PBE gives wurtzite lithium fluoride a cell volume of 41.35 Å³ and a number of formula units Z of 2.
PET-OMat-S (machine-learned potential) gives GeO2 (space group C2/c) a cell volume of 398.9 Å³ and a number of atoms in the cell of 24.